First-principles data

Np$_{3}$AgTl$_{4}$O$_{12}$ in Im-3m
functional: r2SCAN meta-GGA
total magnetic moment per atom: 0.00 μ_B/atom

Ag$_{2}$Ti$_{3}$ in I4/mmm
functional: r2SCAN meta-GGA
total magnetic moment per atom: 0.09 μ_B/atom

In$_{2}$NbHf$_{5}$ in I4/mmm
functional: HSE06 hybrid DFT
remark: doubtful: it includes the strain energy of another functional's geometry
E$_{f}$: -0.10 eV/atom

cubic Sc$_{2}$O$_{3}$ in Ia-3, nearest-neighbor V$_{\mathrm{Sc}}$–V$_{\mathrm{O}}$ pair
functional: r2SCAN meta-GGA
metastable (+/0) donor level above the valence band: 0.28 eV
metastable acceptor ionization energy (0/−): 0.65 eV

Zr2In in I4/mmm
functional: DFT (PBEsol)
electron-phonon resistivity at 300 K: 32.2 micro-ohm cm

Ta$_{2}$HfGe$_{2}$ in P4/mbm
functional: vdW-DF3-opt1
remark: doubtful: it includes the strain energy of another functional's geometry
E$_{f}$: -0.45 eV/atom

LaPd2Sb in R-3m
functional: r2SCAN meta-GGA
unscreened Drude plasma frequency ħω_p: 4.49 eV
smallest eigenvalue of the unscreened plasma frequency tensor: 3.35 eV
lowest bulk plasmon energy: 12.06 eV
−ε′/ε″ (633 nm): 0.28
solar-weighted absorptance of an optically thick sample: 48 %
daylight transmittance of a 10 nm film: 50 %

As$_{2}$Se in P-3m1
functional: r2SCAN+rVV10
Bader volume averaged over As sites: 21.4 Å³
Bader volume averaged over Se sites: 25.8 Å³

La$_{4}$N$_{2}$S$_{3}$ in C2/m
functional: r2SCAN+rVV10
ΔE$_{hull}$: 15 meV per atom
atomisation energy per atom: 6.19 eV/atom
crystallographic density D$_{x}$: 5.04 g/cm³

SnSeS in P6$_{3}$mc, at T = 300 K
functional: r2SCAN+rVV10
frequency at 50% cumulative lattice thermal conductivity for 100 nm grains: 67 cm⁻¹
frequency at 90% cumulative lattice thermal conductivity for 100 nm grains: 120 cm⁻¹

ZnNa$_{2}$Ge$_{2}$S$_{6}$ in Cc, electron carriers
functional: r2SCAN + SOC
largest ratio of power factor to scattering time at 300 K: 9.0 ×10¹⁰ W/(m K² s)
largest ratio of power factor to scattering time at 600 K: 16 ×10¹⁰ W/(m K² s)
largest ratio of power factor to scattering time at 900 K: 20 ×10¹⁰ W/(m K² s)

Li$_{3}$BP$_{2}$O$_{8}$ in P-1
functional: r2SCAN meta-GGA
modulus of rigidity (G): 37 GPa
Young's modulus (Y): 94 GPa